Simulation summary

r2SCAN meta-GGA run on orthorhombic Zn2Au2Ti (Cmcm, orthorhombic) finished: main component Vzz of the EFG tensor at Ti = 1.00 ×10²¹ V/m², Ti-site field-gradient asymmetry parameter = 0.47, Ti NQCC (absolute value) = 5.98 MHz, maximum titanium nuclear quadrupole resonance (NQR) frequency = 1.25 MHz
r2SCAN+D4 run on chalcostibite CuSbS2 (Pnma) finished: frequency of the highest optical mode at Γ with LO–TO splitting = 349 cm-1
HSE06 hybrid DFT run on alpha-manganese arsenide finished: formation enthalpy = -0.41 eV/atom; vs measured: formation enthalpy -57.3 kJ/mol (kaneite, single crystal, 298.15 K)
r2SCAN with HSE06 band edges run on tetragonal ZnLa2BaS5 (I4/mcm, tetragonal), S vacancy defect, Wyckoff 4c, x = 0, y = 0, z = 0 (remark: further charges may be stable) finished: unpaired electron number in the q = +2 state = 0.00, unpaired electron number in the q = +1 state = 1
r2SCAN meta-GGA run on rhombohedral Pd3Ni2 (R-3m, rhombohedral) finished: min(E_non-FM) − EFM = -7 meV per magnetic atom
r2SCAN+rVV10 run on triclinic C9H11O3N (P1, triclinic) finished: energy above the convex hull = 194 meV atom⁻¹, cohesive energy (E_coh) = 4.81 eV/atom, volumetric mass density = 1.41 g cm⁻³
r2SCAN meta-GGA run on monoclinic W3Sr5O14 (Cc, monoclinic) finished: main Raman peak position = 798 cm-1, area % of the strongest Raman peak = 16, scattering efficiency of the strongest Raman line = 340 ×10⁻⁹ per cm per sr, sum of the scattering efficiencies of all Raman lines = 2200 ×10⁻⁹ per cm per sr, orientationally averaged clamped-ion permittivity = 4.10
r2SCAN meta-GGA run on hexagonal ZnAgBa (P-6m2, hexagonal) finished: formation enthalpy = -0.25 eV/atom
r2SCAN meta-GGA run on orthorhombic Y2PO (Pmmn, orthorhombic) finished: real part of the dielectric function at 633 nm = 5.5, ε2 at 633 nm = 3.0
r2SCAN meta-GGA run on Ca5Au2Ge (I4/mcm) finished: N(EF) including spin-orbit coupling = 0.40 per eV per atom
r2SCAN meta-GGA run on monoclinic Sr2LiIO6 (C2/m, monoclinic) finished: volume = 12.4 Å³/atom
r2SCAN meta-GGA run on LaPt3Ge (P4mm) finished: bulk modulus B0 = 142 GPa
r2SCAN meta-GGA run on hexagonal AlFeLiH6 (P63, hexagonal) finished: formation enthalpy = -0.23 eV/atom
r2SCAN meta-GGA run on monoclinic RuAc2O6 (P21/c, monoclinic), 99Ru Mössbauer spectrum finished: Ru isomer shift relative to Ru metal = 0.30 mm/s, Ru Mössbauer quadrupole coupling constant e²qQ = -0.61 mm/s, main component Vzz of the EFG tensor at Ru = -7.93 ×10²¹ V/m², Ru-site field-gradient asymmetry parameter = 0.85
r2SCAN meta-GGA run on LuCuO3 (Pnma) finished: pressure coefficient dω/dp of the highest optical phonon = 5.1 cm-1/GPa, Grueneisen coefficient of the highest-lying vibrational mode = 1.12, lowest mode gamma of vibrations at 50 cm-1 or higher = -0.28, B = 143 GPa
r2SCAN meta-GGA run on tetragonal Ti2ZrGeO8 (I-4, tetragonal) (remark: doubtful: two programs disagree under PBEsol) finished: formation enthalpy = -2.98 eV/atom
r2SCAN+rVV10 run on monoclinic Pd6VTiSc4 (C2/m, monoclinic) (remark: doubtful) finished: electronic density of states near the Fermi level (within about 0.4 eV) = 0.728 states/eV per atom, spin polarisation near the Fermi level = 4.80 %, largest on-site spin moment = 2.662 Bohr magnetons
HSE06 hybrid DFT run on cubic zinc selenide, substitutional Cl impurity at the Se site paired with a Se vacancy defect (remark: the host may rearrange around Cl_Se–v_Se(+1); the host may rearrange around Cl_Se–v_Se(-1)) finished: (+1/-1) defect level above the top of the valence band = 2.02 eV, (+1/-1) defect level below the bottom of the conduction band = 0.39 eV
HSE06 hybrid DFT run on PtGaF6 (P-1) finished: calculated band-gap energy = 3.16 eV
PBEsol+DMFT run on bunsenite (nickel(II) oxide), substitutional Au impurity at the Ni site, 6.25% Au substitution (remark: not the ground state) finished: largest screened d-shell local moment in the paramagnetic phase = 1.895 Bohr magnetons, maximum equal-time d-shell moment = 1.921 Bohr magnetons
r2SCAN meta-GGA run on TlCdInBr6, (11-20) film, about 10 Å thick finished: electron affinity (EA) = 4.00 eV
r2SCAN meta-GGA run on ScZr3N5 (Cm), no spin finished: volumetric mass density = 5.44 g cm⁻³, cohesive energy (E_coh) = 6.87 eV/atom
DFT (PBEsol) run on CoPt3 (C2/m), +3.6% biaxial strain in the (001) plane, other dimensions held finished: calculated band-gap energy = 0.00 eV
r2SCAN meta-GGA run on Lu6Zn23 (Fm-3m) finished: ratio of the two largest principal plasma energies (smaller/larger) = 1, solar-weighted absorptance of a planar surface = 36 %, luminous transmittance in daylight (200 nm film) = 0.00 %, plasmonic quality factor −ε1/ε2 at 555 nm = 0.24, reflectivity at 555 nm = 62 %, difference in %R between polarizations (λ = 555 nm) = 0 points